DFT results

Task: estimate the r²SCAN+rVV10 result for cubic Sr3GaO in No. 221.
Answer: formation energy -1.40 eV per atom

Task: estimate the DFT (PBEsol) result for Ge2SeTe in Pm (remark: doubtful: it includes the strain energy of another functional's geometry).
Answer: formation energy -0.10 eV per atom

Q: What does DFT (PBEsol) give for Lu6WO12 in R-3?
A: The formation energy is -3.37 eV per atom.

Task: estimate the r2SCAN meta-GGA result for hexagonal YbNi3Ga2 in No. 191.
Answer: formation energy -0.51 eV per atom

Q: What does OFR2 give for WVTe4 in Cmm2 (remark: doubtful: it includes the strain energy of another functional's geometry)?
A: The formation energy is -0.19 eV per atom.

Task: estimate the r2SCAN meta-GGA result for monoclinic VPdGe2 in No. 11.
Answer: formation energy -0.25 eV per atom

Q: What does r²SCAN+rVV10 give for K2MgUS4 in P2/m?
A: The formation energy is -1.71 eV per atom.

Q: What does r2SCAN meta-GGA give for tetragonal Ta8Au in No. 139 (non-spin-polarized)?
A: The formation energy is -0.06 eV per atom.

Q: What does r2SCAN meta-GGA give for hexagonal PdCr7N16 in No. 187?
A: The formation energy is -0.10 eV per atom.

In experiments on As (yellow), the formation enthalpy is 15 kJ/mol, or 0.155 eV/atom (298 K, relative to grey As).
Task: estimate the r2SCAN meta-GGA result for fcc arsenic (non-spin-polarized).
Answer: formation energy 0.76 eV per atom

Q: What does rev-vdW-DF2 give for tetragonal ordered MoGe0.4Si0.6 in No. 123?
A: The formation energy is -0.01 eV per atom.

Task: estimate the r2SCAN meta-GGA result for orthorhombic TiCo2B4 in No. 71.
Answer: formation energy -0.58 eV per atom

Task: estimate the r2SCAN meta-GGA result for orthorhombic Sr5Al2Si2N8 in No. 60.
Answer: formation energy -1.30 eV per atom

Q: What does DFT (PBEsol) give for monoclinic Zr4MoW3Si4 in No. 12?
A: The formation energy is -0.64 eV per atom.

Task: estimate the DFT (PBEsol) result for monoclinic Al3P2As in No. 12 (C2/m-ordered).
Answer: formation energy -0.32 eV per atom

Experiment gives Be4B (P4/nmm) a formation enthalpy of -18.8 kcal/mol (298 K).
Task: estimate the r²SCAN+rVV10 result for tetragonal Be4B (tetraberyllium boride) in No. 129.
Answer: formation energy -0.01 eV per atom

Q: What does r2SCAN meta-GGA give for monoclinic TlCoPuS3 in No. 11?
A: The formation energy is -1.15 eV per atom.

Q: What does DFT-LDA give for trigonal MgSnF6 (magnesium hexafluorostannate) in No. 163 (remark: doubtful: it includes the strain energy of another functional's geometry)?
A: The formation energy is -3.12 eV per atom.

Task: estimate the DFT-LDA result for LiBi2NbO6 in R3.
Answer: formation energy -2.18 eV per atom

Q: What does rMS-RPBEl give for tetragonal CaIrPtGe2 in No. 129 (remark: doubtful: it includes the strain energy of another functional's geometry)?
A: The formation energy is -0.76 eV per atom.

Q: What does r2SCAN meta-GGA give for orthorhombic perovskite SrTcO3 in No. 62?
A: The formation energy is -2.43 eV per atom.

Measurements on CuGaTe2 (I-42d) find a formation enthalpy of -168.2 kJ/mol.
Q: What does HSE06 hybrid DFT give for rhombohedral CuGaTe2 (copper gallium telluride) in No. 166?
A: The formation energy is -0.14 eV per atom.

In the lab, Ge4Sb2Te7 (R-3m) shows a formation enthalpy of -134.9 kJ/mol (layered tetradymite-like, 298 K, silver-saturated, extrapolated from 455-505 K, EMF of galvanic cells).
Q: What does rev-vdW-DF2 give for rhombohedral GST-427?
A: The formation energy is -0.11 eV per atom.

Q: What does r2SCAN meta-GGA give for Ba2Pd8As in Amm2?
A: The formation energy is -0.56 eV per atom.

Task: estimate the r²SCAN+U result for orthorhombic KMo2(PO4)3 in No. 19.
Answer: formation energy -2.38 eV per atom

Task: estimate the r2SCAN meta-GGA result for tetragonal YZrRhIr in No. 99.
Answer: formation energy -0.88 eV per atom

Q: What does DFT (PBEsol) give for orthorhombic YNi2Pd4 in No. 65?
A: The formation energy is -0.45 eV per atom.

Task: estimate the r2SCAN meta-GGA result for rhombohedral CaLa3Pt3 in No. 148.
Answer: formation energy -1.07 eV per atom

Q: What does r²SCAN+SOC give for tetragonal Nb4Ru in No. 87 (remark: doubtful: it includes the strain energy of another functional's geometry)?
A: The formation energy is -0.20 eV per atom.

Q: What does r²SCAN+rVV10 give for monoclinic RuV2Te6 in No. 15?
A: The formation energy is -0.30 eV per atom.

Task: estimate the r²SCAN+D3(BJ) result for orthorhombic Nb2Pd3Pt3 in No. 59 ((2,2) superlattice).
Answer: formation energy -0.60 eV per atom

Q: What does r2SCAN meta-GGA give for tetragonal ZrMo4 in No. 87?
A: The formation energy is -0.01 eV per atom.